DFT results

Within DFT (r2SCAN), Y3GaS6 (Cmc21, #36) is found to have an elastic tensor component C11 of 140 GPa, an elastic tensor component C12 of 37.5 GPa, an elastic tensor component C13 of 43.7 GPa, an elastic tensor component C22 of 115 GPa, an elastic tensor component C23 of 35.5 GPa and an elastic tensor component C33 of 141 GPa.

Within PBEsol+U, Eu2GeSe4 (P21, #4) is found to have an elastic tensor component C46 of -0.4 GPa.

Fe2MoO4 (C2/m) was studied in r2SCAN+U, where its elastic tensor component C11 equals 252 GPa, its elastic tensor component C12 equals 143 GPa, its elastic tensor component C13 equals 144 GPa, its elastic tensor component C22 equals 275 GPa, its elastic tensor component C23 equals 144 GPa and its elastic tensor component C33 equals 257 GPa.

RhGeF6 (P-1, #2) was studied in DFT (r2SCAN), where its elastic tensor component C44 equals 40.5 GPa, its elastic tensor component C55 equals 50.4 GPa, its elastic tensor component C66 equals 30.1 GPa, its elastic tensor component C14 equals 20.5 GPa, its elastic tensor component C15 equals -11.6 GPa and its elastic tensor component C16 equals 1.8 GPa.

Tm2Cr2C3 (C2/m, #12) was studied in DFT (r2SCAN), where its elastic tensor component C11 equals 273 GPa, its elastic tensor component C12 equals 95.5 GPa, its elastic tensor component C13 equals 109 GPa, its elastic tensor component C22 equals 276 GPa, its elastic tensor component C23 equals 104 GPa and its elastic tensor component C33 equals 305 GPa.

Within r2SCAN+rVV10, CoPtTe4 (P2/m, #10) is found to have an elastic tensor component C44 of 47.7 GPa, an elastic tensor component C55 of 23.7 GPa, an elastic tensor component C66 of 24.4 GPa, an elastic tensor component C15 of 0.0 GPa, an elastic tensor component C25 of -10.1 GPa and an elastic tensor component C35 of 9.8 GPa.

Within DFT (r2SCAN), Nb6P2N (C2/m, #12) is found to have an elastic tensor component C11 of 278 GPa, an elastic tensor component C12 of 175 GPa, an elastic tensor component C13 of 172 GPa, an elastic tensor component C22 of 338 GPa, an elastic tensor component C23 of 140 GPa and an elastic tensor component C33 of 405 GPa.

Y2PtZn (Amm2, #38) was studied in DFT (r2SCAN), where its elastic tensor component C44 equals 10.3 GPa, its elastic tensor component C55 equals 31.0 GPa and its elastic tensor component C66 equals 40.4 GPa.

Within DFT (r2SCAN), Pd6AgAu2 (C2/m, #12) is found to have an elastic tensor component C11 of 226 GPa, an elastic tensor component C12 of 152 GPa, an elastic tensor component C13 of 122 GPa, an elastic tensor component C22 of 198 GPa, an elastic tensor component C23 of 153 GPa and an elastic tensor component C33 of 227 GPa.

La2Ru2CP2 (C2/m, #12) was studied in DFT (r2SCAN), where its elastic tensor component C11 equals 250 GPa, its elastic tensor component C12 equals 72.6 GPa, its elastic tensor component C13 equals 69.2 GPa, its elastic tensor component C22 equals 240 GPa, its elastic tensor component C23 equals 99.7 GPa and its elastic tensor component C33 equals 183 GPa.

Within DFT (r2SCAN), BaLu2O4 (Cmcm, #63) is found to have an elastic tensor component C11 of 269 GPa, an elastic tensor component C12 of 67.4 GPa, an elastic tensor component C13 of 63.2 GPa, an elastic tensor component C22 of 212 GPa, an elastic tensor component C23 of 116 GPa and an elastic tensor component C33 of 221 GPa.

Ba3RhPd (P21/m, #11) was studied in DFT (r2SCAN), where its elastic tensor component C11 equals 37.2 GPa, its elastic tensor component C12 equals 25.3 GPa, its elastic tensor component C13 equals 17.5 GPa, its elastic tensor component C22 equals 51.7 GPa, its elastic tensor component C23 equals 27.5 GPa and its elastic tensor component C33 equals 28.6 GPa.

Within DFT (r2SCAN), CaTaRh (P4/nmm) is found to have an elastic tensor component C11 of 165 GPa, an elastic tensor component C12 of 73.6 GPa, an elastic tensor component C13 of 50.7 GPa, an elastic tensor component C33 of 78.2 GPa, an elastic tensor component C44 of 30.3 GPa and an elastic tensor component C66 of 45.0 GPa.

Sc3Mg3Pd2 (P-62m, #189) was studied in DFT (r2SCAN), where its elastic tensor component C11 equals 111 GPa, its elastic tensor component C12 equals 61.9 GPa, its elastic tensor component C13 equals 55.8 GPa, its elastic tensor component C33 equals 96.8 GPa and its elastic tensor component C44 equals 21.1 GPa.

Within DFT (r2SCAN), LaRh3P (I4mm, #107) is found to have an elastic tensor component C11 of 230 GPa, an elastic tensor component C12 of 114 GPa, an elastic tensor component C13 of 143 GPa, an elastic tensor component C33 of 213 GPa, an elastic tensor component C44 of 42.2 GPa and an elastic tensor component C66 of 77.4 GPa.

Within DFT (r2SCAN), HfZr2 (Cmcm, #63) is found to have an elastic tensor component C11 of 169 GPa, an elastic tensor component C12 of 63.7 GPa, an elastic tensor component C13 of 66.3 GPa, an elastic tensor component C22 of 171 GPa, an elastic tensor component C23 of 61.1 GPa and an elastic tensor component C33 of 183 GPa.